DFT (PBE) run on B6NP3Sb2 (space group P3m1) finished: unit cell volume = 156.5 Å³, number of atoms in the cell = 12
DFT (PBEsol) run on Zr2Co2GeSb (space group I-42d) finished: volume of the unit cell (Z = 4) = 417.4 Å³
MACE-MPA-0+D3(BJ) (machine-learned potential) run on titanium dioxide(B) finished: unit-cell volume (Z = 8) = 290.3 Å³
r2SCAN+rVV10 run on K6O2S (space group C2/m) finished: conventional cell volume = 552.4 Å³, number of atoms in the cell = 18, volume per atom = 30.69 Å³
PET-OMat-S (machine-learned potential) run on NaSbTe2 (space group C2/c) finished: unit cell volume (16 atoms) = 552.3 Å³
r2SCAN meta-GGA run on Bi2ZnRhO6 (space group R3) finished: unit cell volume (hexagonal axes, Z = 3) = 377.7 Å³, volume per atom = 12.59 Å³
EAM (force field) run on Pt4Au3 (space group R3) finished: unit cell volume (hexagonal axes, Z = 3) = 331.2 Å³, volume per atom = 15.77 Å³
r2SCAN+U run on SrMn4Cm3O12 (space group Pm) finished: cell volume V (20 atoms) = 231.6 Å³, volume per atom = 11.58 Å³
PET-MAD-S 1.6 (machine-learned potential) run on RaAgSCl (space group P4/nmm) finished: unit-cell volume (Z = 2) = 218.3 Å³
PBE+D3(BJ) run on ordered Sb2S1.5Te1.5 (space group Cm) finished: volume of the conventional unit cell (20 atoms) = 553.9 Å³
HSE06 hybrid DFT run on Sc3GaN4 (space group C2/m) finished: volume of the unit cell = 173.6 Å³, number of formula units Z = 2
r2SCAN meta-GGA run on Mg2Ag3 (space group P2/m) finished: unit cell volume (20 atoms) = 360.0 Å³